Computed values

Q: What does r2SCAN give for PrNiGe2 [Cmcm, #63]?
A: The energy above hull is 0.0 meV/atom, the states at Fermi level is 0.43 per eV per atom, the unenhanced Sommerfeld coefficient is 4.04 mJ/(mol K²) and the density is 7.61 g/cm³.

Q: What does r2SCAN give for Mg2Co3Cu [R-3m]?
A: The energy above hull is 71 meV/atom, the cohesive energy is 3.56 eV/atom, the states at Fermi level is 0.66 per eV per atom, the unenhanced Sommerfeld coefficient is 9.36 mJ/(mol K²) and the density is 5.94 g/cm³.

Q: What does r2SCAN give for AgMn4Se8 [F-43m, #216]?
A: The energy above hull is 14 meV/atom, the cohesive energy is 3.39 eV/atom, the states at Fermi level is 0.40 per eV per atom, the unenhanced Sommerfeld coefficient is 12.1 mJ/(mol K²) and the density is 5.47 g/cm³.

Task: estimate the r2SCAN result for Ta5Si [Cmmm, #65].
Answer: energy above hull 163 meV/atom, cohesive energy 7.57 eV/atom, states at Fermi level 0.55 per eV per atom, unenhanced Sommerfeld coefficient 7.74 mJ/(mol K²), density 15 g/cm³ and formation energy with spin-orbit coupling -0.168 eV/atom
Experimentally, Ta5Si (hexagonal) has a density of 12.86 g/cm³ (theoretical density). Experimentally, Ta5Si (phase not stated) has a formation enthalpy of -135 kJ/mol (298 K).

Task: estimate the r2SCAN result for CaAg4ZnGa2 [R-3m, #166].
Answer: energy above hull 126 meV/atom, cohesive energy 2.71 eV/atom, states at Fermi level 0.33 per eV per atom, unenhanced Sommerfeld coefficient 6.24 mJ/(mol K²) and density 7.40 g/cm³

Task: estimate the r2SCAN result for Y4AuSe3 [Cmmm, #65].
Answer: energy above hull 25 meV/atom, cohesive energy 5.19 eV/atom, states at Fermi level 0.56 per eV per atom, unenhanced Sommerfeld coefficient 10.48 mJ/(mol K²), density 6.64 g/cm³ and formation energy with spin-orbit coupling -1.775 eV/atom

Q: What does r2SCAN give for Y2Pt2BiSb [Pm]?
A: The energy above hull is 1 meV/atom, the cohesive energy is 5.33 eV/atom, the states at Fermi level is 0.003 per eV per atom, the unenhanced Sommerfeld coefficient is 0.042 mJ/(mol K²), the density is 10.17 g/cm³ and the formation energy with spin-orbit coupling is -1.221 eV/atom.

Task: estimate the r2SCAN+rVV10 result for AgBiTe2 [R-3m, #166].
Answer: energy above hull 13 meV/atom, cohesive energy 2.87 eV/atom, states at Fermi level 0.04 per eV per atom, unenhanced Sommerfeld coefficient 0.32 mJ/(mol K²), density 8.18 g/cm³ and formation energy with spin-orbit coupling -0.138 eV/atom
When AgBiTe2 (room-temperature phase, hexagonal) is measured, the density is 8.3 g/cm³ (298 K, not thermodynamically stable, X-ray).

Q: What does r2SCAN give for Y11Co4In9 [Cmmm, #65]?
A: The energy above hull is 12 meV/atom, the cohesive energy is 4.07 eV/atom, the states at Fermi level is 0.49 per eV per atom, the unenhanced Sommerfeld coefficient is 27.8 mJ/(mol K²) and the density is 6.50 g/cm³.

Q: What does r2SCAN give for Sc4ZnGaO [Cmcm, #63]?
A: The energy above hull is 95 meV/atom, the cohesive energy is 4.53 eV/atom, the states at Fermi level is 0.48 per eV per atom, the unenhanced Sommerfeld coefficient is 7.98 mJ/(mol K²) and the density is 4.29 g/cm³.

Task: estimate the r2SCAN result for Ta12Cr [R-3m].
Answer: energy above hull 100 meV/atom, cohesive energy 7.52 eV/atom, states at Fermi level 0.60 per eV per atom, unenhanced Sommerfeld coefficient 18.6 mJ/(mol K²), density 15.7 g/cm³ and formation energy with spin-orbit coupling 0.086 eV/atom

Q: What does r2SCAN give for Sc4Ti2Ge3N3 [C2/c, #15]?
A: The energy above hull is 66 meV/atom, the cohesive energy is 5.69 eV/atom, the states at Fermi level is 0.31 per eV per atom, the unenhanced Sommerfeld coefficient is 8.6 mJ/(mol K²) and the density is 5.14 g/cm³.

Task: estimate the r2SCAN+rVV10 result for 4H(b)-TaSe2.
Answer: energy above hull 9 meV/atom, cohesive energy 5.51 eV/atom, states at Fermi level 0.44 per eV per atom, unenhanced Sommerfeld coefficient 3.15 mJ/(mol K²), density 8.51 g/cm³ and formation energy with spin-orbit coupling -0.927 eV/atom
Experiment gives TaSe2 (α) a density of 8.6 g/cm³.

Q: What does r2SCAN give for EuMgSi [Pnma]?
A: The energy above hull is 0.0 meV/atom, the cohesive energy is 3.37 eV/atom, the states at Fermi level is 0.43 per eV per atom, the unenhanced Sommerfeld coefficient is 3.06 mJ/(mol K²) and the density is 4.76 g/cm³.

Task: estimate the r2SCAN result for PtAlCrO6 [P4_2nm, #102].
Answer: energy above hull 21 meV/atom, cohesive energy 5.16 eV/atom, states at Fermi level 0.09 per eV per atom, unenhanced Sommerfeld coefficient 1.89 mJ/(mol K²), density 7.07 g/cm³ and formation energy with spin-orbit coupling -1.862 eV/atom

Q: What does r2SCAN give for VRuIr2 [Ama2]?
A: The energy above hull is 0.0 meV/atom, the cohesive energy is 6.74 eV/atom, the states at Fermi level is 0.75 per eV per atom, the unenhanced Sommerfeld coefficient is 7.08 mJ/(mol K²), the density is 16.31 g/cm³ and the formation energy with spin-orbit coupling is -0.441 eV/atom.